Simulation summary

r²SCAN gives Fe2Sn3Si in I4mm a unit-cell volume of 225.4 Å³ and a number of formula units Z of 2.

r2SCAN+rVV10 predicts that CaNiGa2 in Cmcm has a unit-cell volume (16 atoms) of 282.9 Å³ and a volume per atom of 17.68 Å³.

HSE gives NaCuC2 in P4/mmm a unit-cell volume of 71.35 Å³ and a number of atoms in the cell of 4.

r²SCAN gives Cu2CdBr4 in I-4 a unit-cell volume of 381.6 Å³ and a number of formula units Z of 2.